Compound & Symmetry & Theory & Remark & Result \\
\hline
Ge$_2$Si$_2$Sn & No. 8 & HISS & - & cell volume V 468.0 Å³; number of atoms in the cell 20; volume per atom 23.40 Å³ \\
Cs$_2$H$_6$Pt & No. 225 & r²SCAN & - & cell volume V 723.6 Å³; number of atoms in the cell 36 \\
AlO$_2$Tl & No. 227 & PET-MAD-S 1.6 (machine-learned potential) & - & cell volume V 511.8 Å³; number of formula units Z 8; volume per atom 15.99 Å³ \\
L12 InPt$_3$ & No. 221 & r²SCAN+rVV10 & - & cell volume V (4 atoms) 63.92 Å³; volume per atom 15.98 Å³ \\
AlGaInP$_3$ & No. 36 & SevenNet-l3i5 (machine-learned potential) & - & cell volume V 542.7 Å³; number of formula units Z 4; volume per atom 22.61 Å³ \\
Sc5HfLi4 & P4/mmm & HSE06 & - & cell volume V (Z = 1) 218.3 Å³; volume per atom 21.83 Å³ \\
GeO$_4$Si & No. 20 & MACE-MPA-0 (machine-learned potential) & - & cell volume V 376.2 Å³; number of atoms in the cell 24 \\
Cu$_2$TaZr & No. 99 & PBEsol & - & cell volume V 188.1 Å³; number of atoms in the cell 12; volume per atom 15.67 Å³ \\
C$_4$MoTa$_3$ & No. 139 & r²SCAN & - & cell volume V (Z = 2) 175.0 Å³ \\
Au$_5$Sn & No. 2 & r²SCAN & - & cell volume V 110.6 Å³; number of formula units Z 1 \\
LaO$_7$Si$_2$Y & No. 5 & r²SCAN & - & cell volume V 302.4 Å³; number of formula units Z 2; volume per atom 13.74 Å³ \\
Na$_2$O$_3$S & No. 147 & B3LYP & - & cell volume V (Z = 2) 162.4 Å³ \\
Cr$_2$O$_6$Re & No. 136 & r²SCAN & - & cell volume V 183.8 Å³; number of formula units Z 2; volume per atom 10.21 Å³ \\
AlIr$_2$Ti & No. 139 & LDA & - & cell volume V (Z = 2) 110.3 Å³; volume per atom 13.79 Å³ \\
AgMoPt$_2$ & No. 123 & EAM (force field) & - & cell volume V (4 atoms) 62.73 Å³; volume per atom 15.68 Å³ \\
AgLaS & No. 129 & r²SCAN & - & cell volume V 166.1 Å³; number of atoms in the cell 6; volume per atom 27.69 Å³ \\
Al$_2$LuO$_6$Y & No. 6 & MACE-MPA-0 (machine-learned potential) & - & cell volume V 117.3 Å³; number of atoms in the cell 10 \\
Cd$_5$S$_4$Te & No. 160 & PBEsol & - & cell volume V (hexagonal axes, 30 atoms) 796.5 Å³ \\
HfNPZn & No. 166 & r²SCAN & - & cell volume V (hexagonal axes) 356.6 Å³; number of formula units Z 6 \\
Na$_3$Se$_4$V & No. 217 & r²SCAN+rVV10 & - & cell volume V (16 atoms) 384.8 Å³ \\
Y3AgZn2 & P4/mmm & r²SCAN+SOC & - & cell volume V 137.9 Å³; number of atoms in the cell 6 \\
LaNi$_2$P$_2$ & No. 139 & LDA & - & cell volume V 146.6 Å³; number of formula units Z 2 \\
AlGa$_5$Sb$_6$ & No. 156 & PET-OMAD-S (machine-learned potential) & - & cell volume V (Z = 1) 343.4 Å³ \\
Mg$_4$O$_5$Zn & No. 166 & HSE06 & - & cell volume V (hexagonal axes) 281.1 Å³; number of formula units Z 3; volume per atom 9.370 Å³ \\
Cr$_4$Mo$_2$W & No. 166 & SG4 & - & cell volume V (hexagonal axes) 275.5 Å³; number of atoms in the cell 21; volume per atom 13.12 Å³ \\
Ca4PbBi2O2 & Pmm2 & r²SCAN & - & cell volume V (9 atoms) 225.6 Å³ \\
Al$_8$BiIn$_3$Sb$_{12}$ & No. 1 & HSEsol & - & cell volume V 741.1 Å³; number of atoms in the cell 24 \\
rutile ZnF2 & P42/mnm & PBEsol & doubtful & cell volume V 69.95 Å³; number of atoms in the cell 6 \\
Br$_3$Li & No. 12 & r²SCAN+rVV10 & - & cell volume V 212.5 Å³; number of atoms in the cell 8 \\
PTa & No. 187 & PET-OMat-S (machine-learned potential) & - & cell volume V 31.86 Å³; number of atoms in the cell 2 \\
InPb$_2$SbTe$_4$ & No. 166 & r²SCAN+rVV10 & - & cell volume V (hexagonal axes, 24 atoms) 796.1 Å³ \\
Ga$_3$Ti$_4$ & No. 191 & PBEsol & - & cell volume V (Z = 1) 106.8 Å³ \\